Calculated properties

Formula	Symmetry	Method	Result
Li2La2In11Ga	Fmm2, orthorhombic	PET-OMat-S (machine-learned potential)	conventional cell volume 1614 Å³; number of formula units Z 4; volume per atom 25.22 Å³
NbRh3	P6_3/mmc, hexagonal	DFT (PBE)	conventional cell volume (Z = 2) 117.9 Å³
Sr2PtAl	R3m, rhombohedral	MACE-MPA-0 (machine-learned potential)	conventional cell volume (hexagonal axes, 12 atoms) 407.9 Å³; volume per atom 33.99 Å³
ordered PdPtGe0.5Si1.5	Pm, monoclinic	PET-OMat-S (machine-learned potential)	conventional cell volume 124.9 Å³; number of atoms in the cell 8
Tl2P2S6	Immm	r2SCAN+rVV10	conventional cell volume (Z = 2) 484.6 Å³
TaSnC2	P6_3mc, hexagonal	DFT (PBEsol)	conventional cell volume 120.8 Å³; number of formula units Z 2
BeZnS2	P-4m2, tetragonal	DFT (r2SCAN)	conventional cell volume 67.57 Å³; number of atoms in the cell 4
TiNiCu4Al2	Pmmm, orthorhombic	DFT (PBEsol)	conventional cell volume 100.6 Å³; number of atoms in the cell 8; volume per atom 12.57 Å³
ScZn3GaSe6	R3m, rhombohedral	PET-OMAD-S+D3(BJ) (machine-learned potential)	conventional cell volume (hexagonal axes) 734.6 Å³; number of formula units Z 3
Hf2MnIr	Fm-3m	DFT (PBEsol)	conventional cell volume 257.6 Å³; number of atoms in the cell 16; volume per atom 16.10 Å³
CdMgF4	Cmmm, orthorhombic	DFT (PBEsol)	conventional cell volume 157.0 Å³; number of formula units Z 2
AgCoInF6	P-31c, trigonal	r2SCAN+U	conventional cell volume (Z = 2) 264.4 Å³